Formula; Symmetry; Functional; Result
Mg3TiAu12; P4/mmm; r²SCAN; "energy above the ground-state hull 70 meV/atom; cohesive energy 3.51 eV atom⁻¹; N(EF) 0.45 per eV per atom; bare Sommerfeld coefficient 17.0 mJ/(mol K²); density 14.86 g/cm^3; heat of formation with spin-orbit effects included -0.344 eV atom⁻¹"
Ca2Au4In3; Cmce; r²SCAN; "energy above the ground-state hull 44 meV/atom; cohesive energy 3.38 eV atom⁻¹; N(EF) 0.39 per eV per atom; bare Sommerfeld coefficient 8.19 mJ/(mol K²); density 9.92 g/cm^3; heat of formation with spin-orbit effects included -0.601 eV atom⁻¹"
MgSi23; Pm-3n; r²SCAN; "energy above the ground-state hull 128 meV/atom; cohesive energy 4.43 eV atom⁻¹; N(EF) 0.06 per eV per atom; bare Sommerfeld coefficient 3.1 mJ/(mol K²); density 2.10 g/cm^3"
Ba2Pd; R3m; r2SCAN+rVV10; "energy above the ground-state hull 0.0 meV/atom; cohesive energy 3.38 eV atom⁻¹; N(EF) 0.43 per eV per atom; bare Sommerfeld coefficient 3.06 mJ/(mol K²); density 4.70 g/cm^3"
Ba3AuIn; Fmmm; r²SCAN; "energy above the ground-state hull 7 meV/atom; cohesive energy 2.96 eV atom⁻¹; N(EF) 0.72 per eV per atom; bare Sommerfeld coefficient 8.45 mJ/(mol K²); density 6.28 g/cm^3; heat of formation with spin-orbit effects included -0.574 eV atom⁻¹"
HfAuZn2; Cmcm; r²SCAN; "energy above the ground-state hull 21 meV/atom; cohesive energy 3.53 eV atom⁻¹; N(EF) 0.39 per eV per atom; bare Sommerfeld coefficient 3.64 mJ/(mol K²); density 12.6 g/cm^3; heat of formation with spin-orbit effects included -0.372 eV atom⁻¹"
Ta2ZnAl; Amm2; r²SCAN; "energy above the ground-state hull 113 meV/atom; cohesive energy 5.41 eV atom⁻¹; N(EF) 0.45 per eV per atom; bare Sommerfeld coefficient 4.28 mJ/(mol K²); density 11.63 g/cm^3; heat of formation with spin-orbit effects included -0.172 eV atom⁻¹"
Er6Zn23Ge; Fm-3m; r²SCAN; "energy above the ground-state hull 3 meV/atom; N(EF) 0.35 per eV per atom; bare Sommerfeld coefficient 24.6 mJ/(mol K²); density 8.55 g/cm^3"
Mg2RhBi5; Cmcm; r2SCAN+rVV10; "energy above the ground-state hull 104 meV/atom; cohesive energy 2.89 eV atom⁻¹; N(EF) 0.42 per eV per atom; bare Sommerfeld coefficient 7.92 mJ/(mol K²); density 9.06 g/cm^3; heat of formation with spin-orbit effects included -0.092 eV atom⁻¹"
Ba7Pd2Ag2; Imm2; r²SCAN; "energy above the ground-state hull 65 meV/atom; cohesive energy 2.85 eV atom⁻¹; N(EF) 0.75 per eV per atom; bare Sommerfeld coefficient 19.5 mJ/(mol K²); density 5.25 g/cm^3"
Zr2VMn3; P63/mmc; r²SCAN; "energy above the ground-state hull 5 meV/atom; cohesive energy 4.45 eV atom⁻¹; N(EF) 0.70 per eV per atom; bare Sommerfeld coefficient 9.96 mJ/(mol K²); density 6.65 g/cm^3"
Ni4PdAl5; P4/mmm; r²SCAN; "energy above the ground-state hull 13 meV/atom; cohesive energy 4.78 eV atom⁻¹; N(EF) 0.38 per eV per atom; bare Sommerfeld coefficient 9.1 mJ/(mol K²); density 6.46 g/cm^3"
Zr2Mo2C3; C2/m; r²SCAN; "energy above the ground-state hull 6 meV/atom; cohesive energy 7.12 eV atom⁻¹; N(EF) 0.43 per eV per atom; bare Sommerfeld coefficient 7.14 mJ/(mol K²); density 7.40 g/cm^3"
La2CuZnSi2; P-6m2; r²SCAN; "energy above the ground-state hull 6 meV/atom; cohesive energy 4.45 eV atom⁻¹; N(EF) 0.73 per eV per atom; bare Sommerfeld coefficient 10.32 mJ/(mol K²); density 5.80 g/cm^3"
Sr2CaPd8Pt; R-3m; r²SCAN; "energy above the ground-state hull 30 meV/atom; cohesive energy 4.25 eV atom⁻¹; N(EF) 0.73 per eV per atom; bare Sommerfeld coefficient 20.8 mJ/(mol K²); density 9.19 g/cm^3; heat of formation with spin-orbit effects included -0.562 eV atom⁻¹"
U3Np2P2; C2/m; r²SCAN; "energy above the ground-state hull 212 meV/atom; cohesive energy 5.20 eV atom⁻¹; N(EF) 0.81 per eV per atom; bare Sommerfeld coefficient 13.44 mJ/(mol K²); density 15.03 g/cm^3; heat of formation with spin-orbit effects included -0.629 eV atom⁻¹"